{"compound": "Ba₂CaUO₆", "space_group": "C2/m", "method": "r2SCAN", "electron occupation of the 2p subshell per oxygen atom": 4.9, "O 2p-band center vs. VBM (occupied states) [eV]": -1.65}
{"compound": "CsHgBr₂F", "space_group": "P2₁/m", "method": "r2SCAN+rVV10", "electron occupation of the 2p subshell per fluorine atom": 5.7, "F 2p-band center vs. VBM (occupied states) [eV]": -2.54}
{"compound": "TiNbZn6", "space_group": "P4/mmm", "method": "r2SCAN", "electron occupation of the 3d subshell per titanium atom": 3.4, "occupied Ti 3d band center relative to the Fermi level [eV]": -1.22, "electron occupation of the 4d subshell per niobium atom": 5.4, "occupied Nb 4d band center relative to the Fermi level [eV]": -1.65, "electron occupation of the 3d subshell per zinc atom": 10, "occupied Zn 3d band center relative to the Fermi level [eV]": -7.18}
{"compound": "La₂Cu₂AsO₂S", "space_group": "P4mm", "method": "r2SCAN", "electron occupation of the 3p subshell per sulfur atom": 4.9, "occupied S 3p band center relative to the Fermi level [eV]": -3.83}
{"compound": "K2ZnPH", "space_group": "P21/m", "method": "r2SCAN", "electron occupation of the 1s subshell per hydrogen atom": 1.6, "H 1s-band center vs. VBM (occupied states) [eV]": -3.40}
{"compound": "Sr2Cu4GeSb3", "space_group": "P-4m2", "method": "r2SCAN", "electron occupation of the 5s subshell per antimony atom": 1.7, "occupied Sb 5s band center relative to the Fermi level [eV]": -9.73, "electron occupation of the 5p subshell per antimony atom": 4.2, "occupied Sb 5p band center relative to the Fermi level [eV]": -3.10}
{"compound": "Ba₄Al₃Si₅", "space_group": "P-6m2", "method": "r2SCAN", "electron occupation of the 5p subshell per barium atom": 6.0, "occupied Ba 5p band center relative to the Fermi level [eV]": -13.71, "electron occupation of the 3p subshell per aluminum atom": 2.5, "occupied Al 3p band center relative to the Fermi level [eV]": -3.07, "electron occupation of the 3p subshell per silicon atom": 3.4, "occupied Si 3p band center relative to the Fermi level [eV]": -2.84}
{"compound": "La₄Ir₂Pd", "space_group": "C2/m", "method": "r2SCAN", "electron occupation of the 5d subshell per lanthanum atom": 2.1, "occupied La 5d band center relative to the Fermi level [eV]": -2.31, "electron occupation of the 4f subshell per lanthanum atom": 0.2, "occupied La 4f band center relative to the Fermi level [eV]": -2.39, "electron occupation of the 5d subshell per iridium atom": 8.0, "occupied Ir 5d band center relative to the Fermi level [eV]": -2.73}
{"compound": "La2IrGe2", "space_group": "C2/m", "method": "r2SCAN", "electron occupation of the 5d subshell per lanthanum atom": 2.1, "occupied La 5d band center relative to the Fermi level [eV]": -2.33, "electron occupation of the 4f subshell per lanthanum atom": 0.2, "occupied La 4f band center relative to the Fermi level [eV]": -1.60, "electron occupation of the 5d subshell per iridium atom": 8.0, "occupied Ir 5d band center relative to the Fermi level [eV]": -2.53}
{"compound": "LaNi₃Si₂", "space_group": "P6₃/mmc", "method": "r2SCAN", "electron occupation of the 5d subshell per lanthanum atom": 2.3, "occupied La 5d band center relative to the Fermi level [eV]": -2.30, "electron occupation of the 4f subshell per lanthanum atom": 0.2, "occupied La 4f band center relative to the Fermi level [eV]": -1.75, "electron occupation of the 3d subshell per nickel atom": 8.9, "occupied Ni 3d band center relative to the Fermi level [eV]": -2.17}
{"compound": "Ca₃Rh₂Pd₂As₄", "space_group": "P-3m1", "method": "r2SCAN", "electron occupation of the 4d subshell per rhodium atom": 8.4, "occupied Rh 4d band center relative to the Fermi level [eV]": -2.63, "electron occupation of the 4d subshell per palladium atom": 9.4, "occupied Pd 4d band center relative to the Fermi level [eV]": -3.23, "electron occupation of the 4s subshell per arsenic atom": 1.7, "occupied As 4s band center relative to the Fermi level [eV]": -11.42}
{"compound": "Y2Rh4SnGe3", "space_group": "P-4m2", "method": "r2SCAN", "electron occupation of the 4d subshell per yttrium atom": 1.9, "occupied Y 4d band center relative to the Fermi level [eV]": -2.56, "electron occupation of the 4d subshell per rhodium atom": 8.4, "occupied Rh 4d band center relative to the Fermi level [eV]": -2.80, "electron occupation of the 5s subshell per tin atom": 1.3, "occupied Sn 5s band center relative to the Fermi level [eV]": -8.30}